Simulation summary

Formula; Symmetry; Functional; Permittivity at 633 nm (ε1); Permittivity at 633 nm (ε2)
ScIrZn2; I4/mmm; DFT-r2SCAN; 15; 14
Sc3Pt2Ga9; Immm; DFT-r2SCAN; 4.7; 28
TiRhIrIn; I-4m2; DFT-r2SCAN; 14; 28
SrPdGa2Ge; #44; DFT-r2SCAN; 5.4; 22
BaAg2SbTe4; #23; r2SCAN+rVV10; 8.0; 9.5
Y2TaMnSi2; #115; DFT-r2SCAN; 5.7; 15
Y4Cu3Zn; #47; DFT-r2SCAN; -1.7; 8.5
Zn4As2P; Fd-3m; DFT-r2SCAN; 5.0; 6.0
ordered NiPdSn0.5Si0.5; #99; DFT-r2SCAN; -2.1; 18
antiperovskite Nd3PbN; Pm-3m; r2SCAN+rVV10; 1.4; 15
Ba2C; #123; DFT-r2SCAN; -2.2; 5.0
BaAg3Si; #129; DFT-r2SCAN; 0.42; 22
La2MgPt2Al3; #8; DFT-r2SCAN; -3.2; 21
Ca7Ga3N2; Cmmm; DFT-r2SCAN; 3.8; 12
LaMgAl; #186; DFT-r2SCAN; 4.0; 21
Sr2MgPd4Sn3; P-4m2; DFT-r2SCAN; -8.9; 8.8
Hf2FeCu; #225; DFT-r2SCAN; -0.23; 17
ordered YCu2Ga1.5Al0.5; #115; DFT-r2SCAN; -8.7; 8.2
Sr2Ge2Sb; #127; r2SCAN+rVV10; -4.1; 21
Y4AlSeS2; #10; DFT-r2SCAN; -0.98; 10
Ta2NiB3; #69; DFT-r2SCAN; 7.0; 18
Rh2AgZn3; #65; DFT-r2SCAN; -3.2; 19
Pd8Cu2Al; #12; DFT-r2SCAN; -10; 20
CaMgAu4; #12; DFT-r2SCAN; -8.0; 19